Compound & Symmetry & System & Theory & Remark & Solution energy relative to the elemental solute [eV] \\
\hline
FeNi3 & I4/mmm & dilute-limit Al incorporation & r2SCAN & it replaces Fe; with a chemical potential of -0.24 eV for the replaced atom & -1.18 \\
V8N & P42/mnm & dilute O-on-N substitution (O(N)) & r2SCAN & with a chemical potential of -3.48 eV for the replaced atom & -4.89 \\
Cu2GeTe3 (copper germanium telluride) & Imm2 & dilute-limit P incorporation & r²SCAN+rVV10 & it replaces Te; with a chemical potential of -0.14 eV for the replaced atom & -0.15 \\
rock-salt niobium(IV) carbide & Fm-3m & dilute-limit Al incorporation & r2SCAN & it replaces Nb; with a chemical potential of -1.29 eV for the replaced atom & 0.45 \\